First-principles data

Task: estimate the r2SCAN with HSE06 band edges result for S on As's site in B6As (R-3m).
Answer: zero-phonon transition energy for hole capture by the q = 0 defect 1.96 eV, lattice relaxation energy for hole capture by the 0 charge state 0.35 eV, average vibrational quantum for hole capture by a center of charge 0 44 meV, lower bound on the Huang–Rhys factor S for hole capture in charge state 0 8.0, classical barrier for nonradiative hole capture in charge state 0 1.85 eV and photoluminescence peak energy for radiative recombination of a valence-band hole with the defect in charge state 0 1.61 eV

Task: estimate the r2SCAN with HSE06 band edges result for the point defect Sn_Ca in calcium tin fluoride (CaSnF₆) (R-3, no. 148) (remark: further charges may be stable).
Answer: zero-phonon transition energy for hole capture by the q = 0 defect 4.23 eV, lattice relaxation energy for hole capture by the 0 charge state 1.89 eV, average vibrational quantum for hole capture by a center of charge 0 50 meV, lower bound on the Huang–Rhys factor S for hole capture in charge state 0 38.1, classical barrier for nonradiative hole capture in charge state 0 0.72 eV and photoluminescence peak energy for radiative recombination of a valence-band hole with the defect in charge state 0 2.34 eV

Q: What does r2SCAN+rVV10 with HSE06 band edges give for the point defect Nb_Mo in alpha-MoO₃ (Pnma, no. 62) (remark: further charges may be stable)?
A: The zero-phonon line for electron capture in charge state 0 is 2.10 eV, the reorganization energy for electron capture by the q = 0 defect is 1.10 eV, the mean energy of the phonons coupled to electron capture by a center of charge 0 is 72 meV, the lower bound to the Huang-Rhys S factor for electron capture at a centre in charge state 0 is 15.3, the classical ΔE_b for nonradiative electron capture at charge 0 is 0.23 eV and the luminescence band maximum for radiative capture of an electron by the defect with charge 0 is 1.00 eV.

Q: What does DD-RSH-CAM give for the point defect V_O in monoclinic wolframite NbScO₄ (site 4g at 0.28 0.39 0.06) (remark: further charges may be stable)?
A: The zero-phonon transition energy for hole capture by the q = +1 defect is 4.29 eV, the lattice relaxation energy for hole capture by the +1 charge state is 1.17 eV, the average vibrational quantum for hole capture by a center of charge +1 is 68 meV, the lower bound on the Huang–Rhys factor S for hole capture in charge state +1 is 17.3, the classical barrier for nonradiative hole capture in charge state +1 is 2.07 eV and the photoluminescence peak energy for radiative recombination of a valence-band hole with the defect in charge state +1 is 3.11 eV.